| formula | symmetry | theory | remark | result |
|---|---|---|---|---|
| Au2 Fe1 Ni1 | P4mm | PBEsol | - | unit cell volume (4 atoms) 56.21 Å³ |
| Cu3 Y2 Zn14 | R$\bar{3}$m | r2SCAN | - | unit cell volume (hexagonal axes) 855.0 Å³; number of formula units Z 3; volume per atom 15.00 Å³ |
| CO2-III | Cmce | PBEsol+D3 | - | unit cell volume (Z = 4) 157.6 Å³; volume per atom 13.13 Å³ |
| Y2ScInN4 | Cmmm | rVV10 | - | unit cell volume (16 atoms) 221.5 Å³ |
| Bi1 Hf2 K1 O6 | P4/mmm | r2SCAN | - | unit cell volume 136.5 Å³; number of atoms in the cell 10 |
| Al2Ge2O7 | P-31m | r2SCAN | - | unit cell volume (Z = 1) 135.4 Å³ |
| Ag1 Ga1 Pt2 | P4/mmm | HSE06 | - | unit cell volume (4 atoms) 61.79 Å³; volume per atom 15.45 Å³ |
| Zr3NbN4 | Pmm2 | r2SCAN | - | unit cell volume (8 atoms) 93.38 Å³ |
| S1 Zn1 | P6$_{3}$mc | PBEsol | - | unit cell volume (Z = 16) 615.4 Å³ |
| Ag1 Nb2 | I4/mmm | r2SCAN | - | unit cell volume 106.0 Å³; number of formula units Z 2; volume per atom 17.67 Å³ |
| Ca1 I4 Li2 | C2/m | r²SCAN+D3(BJ)-ATM | - | unit cell volume (14 atoms) 501.2 Å³; volume per atom 35.80 Å³ |
| Ru2 Si3 W1 Zr3 | Amm2 | MACE-MPA-0 (machine-learned potential) | - | unit cell volume (Z = 2) 292.9 Å³ |
| B1 Lu1 P1 Ru2 | Cmcm | MACE-MPA-0 (machine-learned potential) | - | unit cell volume (20 atoms) 296.0 Å³ |
| V2W5 | C2/m | r2SCAN | - | unit cell volume 211.4 Å³; number of formula units Z 2 |
| Al7 In1 N4 P4 | Cm | PBE | - | unit cell volume 499.9 Å³; number of atoms in the cell 32 |
| Cs1 Li1 S1 | P2$_{1}$/m | PBEsol | doubtful: it relaxed to a cell whose proportions differ from the given one's by over 8% | unit cell volume (6 atoms) 202.6 Å³ |
| C1 Nb1 Ta3 | C2/m | PET-OMat-S (machine-learned potential) | - | unit cell volume 316.6 Å³; number of atoms in the cell 20 |
| Hf2TaMn3 | P63/mmc | r2SCAN | - | unit cell volume 199.9 Å³; number of formula units Z 2; volume per atom 16.66 Å³ |
| S2 Sc3 Se1 | C2/m | r2SCAN | - | unit cell volume 223.8 Å³; number of atoms in the cell 12 |
| Ba3 In1 O9 Sb2 | P$\bar{3}$m1 | r2SCAN | - | unit cell volume (15 atoms) 219.0 Å³; volume per atom 14.60 Å³ |
| Bi2 Ga2 In1 P1 | P3m1 | LDA | - | unit cell volume 171.6 Å³; number of atoms in the cell 6 |
| Cl2 Sn1 | Amm2 | optB86b-vdW | - | unit cell volume 459.4 Å³; number of formula units Z 6 |
| Al5 Co1 Ni4 | C2/m | MEAM (force field) | doubtful: it relaxed to a cell whose proportions differ from the given one's by over 8% | unit cell volume (Z = 2) 240.5 Å³; volume per atom 12.03 Å³ |
| Cu3 Pd3 Pt1 | R$\bar{3}$ | r2SCAN | - | unit cell volume (hexagonal axes) 571.2 Å³; number of atoms in the cell 42 |